[r²SCAN] Fe5B2S (I4/mcm): magnetic polarization (J = μ_0M) from r2SCAN = 1.74 T